Calculated properties

KBe₂B₃O₇ in C2/c, free holes
functional: r2SCAN + SOC
Seebeck coefficient at 900 K and a carrier concentration of 1e+18 cm⁻³: 835 μV/K
Seebeck coefficient at 900 K and a carrier concentration of 1e+19 cm⁻³: 637 μV/K
Seebeck coefficient at 900 K and a carrier concentration of 1e+20 cm⁻³: 439 μV/K
Seebeck coefficient at 900 K and a carrier concentration of 1e+21 cm⁻³: 242 μV/K

In₃AsS₃ in Cm, conduction-band electrons
functional: r2SCAN + SOC
remark: The undoped crystal's own electrons and holes change the coefficient by 10 μV/K or more up to 10¹⁸ per cm³ at 900 K, and the second set's often at heavier doping and lower temperature too. Those values hang on the gap, and on giving electrons and holes the same relaxation time. r2SCAN usually makes a gap too narrow. HSE06 gives these bands a gap of 1.25 eV
Seebeck coefficient at 900 K and a carrier concentration of 1e+18 cm⁻³: -364 μV/K
Seebeck coefficient at 900 K and a carrier concentration of 1e+19 cm⁻³: -215 μV/K
Seebeck coefficient at 900 K and a carrier concentration of 1e+20 cm⁻³: -81 μV/K

NbCoSn in F-43m, electrons
functional: HSE06 + SOC
Seebeck coefficient at 900 K and a carrier concentration of 1e+18 cm⁻³: -724 μV/K
Seebeck coefficient at 900 K and a carrier concentration of 1e+19 cm⁻³: -540 μV/K
Seebeck coefficient at 900 K and a carrier concentration of 1e+20 cm⁻³: -344 μV/K
Seebeck coefficient at 900 K and a carrier concentration of 1e+21 cm⁻³: -166 μV/K

Li₅GaS₄ in P2₁/m, free holes
functional: r2SCAN + SOC
Seebeck coefficient at 900 K and a carrier concentration of 1e+18 cm⁻³: 693 μV/K
Seebeck coefficient at 900 K and a carrier concentration of 1e+19 cm⁻³: 495 μV/K
Seebeck coefficient at 900 K and a carrier concentration of 1e+20 cm⁻³: 302 μV/K
Seebeck coefficient at 900 K and a carrier concentration of 1e+21 cm⁻³: 143 μV/K

TlH₂PO₄ in P2₁/c, conduction-band electrons
functional: r2SCAN + SOC
Seebeck coefficient at 900 K and a carrier concentration of 1e+18 cm⁻³: -690 μV/K
Seebeck coefficient at 900 K and a carrier concentration of 1e+19 cm⁻³: -492 μV/K
Seebeck coefficient at 900 K and a carrier concentration of 1e+20 cm⁻³: -294 μV/K
Seebeck coefficient at 900 K and a carrier concentration of 1e+21 cm⁻³: -111 μV/K

Re₂SbO₆ in C2/c, free holes
functional: HSE06 + SOC
Seebeck coefficient at 900 K and a carrier concentration of 1e+18 cm⁻³: -5 μV/K
Seebeck coefficient at 900 K and a carrier concentration of 1e+19 cm⁻³: -5 μV/K
Seebeck coefficient at 900 K and a carrier concentration of 1e+20 cm⁻³: -6 μV/K
Seebeck coefficient at 900 K and a carrier concentration of 1e+21 cm⁻³: -11 μV/K

Cu₂CdO₄ in I4₁/amd, conduction-band electrons
functional: r2SCAN + SOC
remark: The undoped crystal's own electrons and holes change the coefficient by 10 μV/K or more up to 10¹⁸ per cm³ at 600 K and up to 10¹⁹ at 900 K, and the second set's often at heavier doping and lower temperature too. Those values hang on the gap, and on giving electrons and holes the same relaxation time. r2SCAN usually makes a gap too narrow. HSE06 gives these bands a gap of 2.40 eV
Seebeck coefficient at 900 K and a carrier concentration of 1e+18 cm⁻³: -297 μV/K
Seebeck coefficient at 900 K and a carrier concentration of 1e+19 cm⁻³: -403 μV/K
Seebeck coefficient at 900 K and a carrier concentration of 1e+20 cm⁻³: -401 μV/K
Seebeck coefficient at 900 K and a carrier concentration of 1e+21 cm⁻³: -214 μV/K

ordered In₀.₂₅Ga₁.₇₅O₃ in P1̄, conduction-band electrons
functional: r2SCAN + SOC
Seebeck coefficient at 900 K and a carrier concentration of 1e+18 cm⁻³: -463 μV/K
Seebeck coefficient at 900 K and a carrier concentration of 1e+19 cm⁻³: -268 μV/K
Seebeck coefficient at 900 K and a carrier concentration of 1e+20 cm⁻³: -104 μV/K

monoclinic InSe, free holes
functional: r2SCAN + SOC
Seebeck coefficient at 900 K and a carrier concentration of 1e+18 cm⁻³: 620 μV/K
Seebeck coefficient at 900 K and a carrier concentration of 1e+19 cm⁻³: 425 μV/K
Seebeck coefficient at 900 K and a carrier concentration of 1e+20 cm⁻³: 239 μV/K
Seebeck coefficient at 900 K and a carrier concentration of 1e+21 cm⁻³: 97 μV/K

CaCd₂P₂ in P3̄m1, conduction-band electrons
functional: HSE06 + SOC
Seebeck coefficient at 900 K and a carrier concentration of 1e+18 cm⁻³: -517 μV/K
Seebeck coefficient at 900 K and a carrier concentration of 1e+19 cm⁻³: -337 μV/K
Seebeck coefficient at 900 K and a carrier concentration of 1e+20 cm⁻³: -222 μV/K
Seebeck coefficient at 900 K and a carrier concentration of 1e+21 cm⁻³: -118 μV/K

BaMg₂(PO₄)₂ in R3̄, free holes
functional: r2SCAN + SOC
Seebeck coefficient at 900 K and a carrier concentration of 1e+18 cm⁻³: 845 μV/K
Seebeck coefficient at 900 K and a carrier concentration of 1e+19 cm⁻³: 647 μV/K
Seebeck coefficient at 900 K and a carrier concentration of 1e+20 cm⁻³: 449 μV/K
Seebeck coefficient at 900 K and a carrier concentration of 1e+21 cm⁻³: 251 μV/K

Y₂CH₂ in P3̄m1, free holes
functional: HSE06 + SOC
Seebeck coefficient at 900 K and a carrier concentration of 1e+18 cm⁻³: -36 μV/K
Seebeck coefficient at 900 K and a carrier concentration of 1e+19 cm⁻³: -33 μV/K
Seebeck coefficient at 900 K and a carrier concentration of 1e+20 cm⁻³: 2 μV/K